Calculated properties

Calculations on tetragonal In₃FeLu (P4/mmm, tetragonal) with PBE yield a conventional cell volume of 318.2 Å³ and a number of atoms in the cell of 15.
Calculations on tetragonal Ni₄Co (I4/m, tetragonal) with MEAM (force field) yield a unit cell volume of 109.8 Å³ and a number of atoms in the cell of 10.
With PET-MAD-S 1.6 (machine-learned potential), we obtain for InAlTe2 (R-3m) a unit cell volume (hexagonal axes) of 343.0 Å³ and a number of atoms in the cell of 12.
With r2SCAN, we obtain for BaPdP (P63/mmc) a unit cell volume of 146.5 Å³ and a number of atoms in the cell of 6.